DFT results

the Boltzmann equation for a metal (on r2SCAN's electron-phonon coupling, with PBEsol's spin-orbit correction) gives TaPd2 [Immm] a r2SCAN electron mean free path at 300 K, including any spin-orbit correction of 7.8 nm, a r2SCAN electron-phonon resistivity at 300 K, SOC-corrected where applicable of 16.35 μΩ-cm, a r2SCAN resistivity of a square wire of width 8 nm at 300 K, including any spin-orbit correction of 22.9 μΩ-cm, an electron transport relaxation time τ_tr at 300 K (Drude model, r2SCAN, incl. any SOC correction) of 10.1 fs, a ratio of the resistivity along the least conductive direction to that along the most conductive of 2.66 and an e-ph-limited resistivity at 300 K, minimised over current direction of 12.38 μΩ-cm.

Experimentally, Hf2InC (P63/mmc) has a resistivity of 19 μΩ cm (300 K). the Boltzmann equation for a metal (on r2SCAN's electron-phonon coupling, with PBEsol's spin-orbit correction) predicts that Hf2InC MAX phase has a r2SCAN electron mean free path at 300 K, including any spin-orbit correction of 15.6 nm, a resistivity due to electron-phonon scattering at 300 K of 12.99 μΩ-cm, a r2SCAN resistivity of a square wire of width 8 nm at 300 K, including any spin-orbit correction of 18.9 μΩ-cm, an electron transport relaxation time τ_tr at 300 K (Drude model, r2SCAN, incl. any SOC correction) of 22.3 fs, a r2SCAN electrical resistivity anisotropy ratio (max/min, including any SOC correction) of 5.84 and a r2SCAN electron-phonon resistivity at 300 K in the lowest-resistivity direction, including any SOC correction of 9.40 μΩ-cm.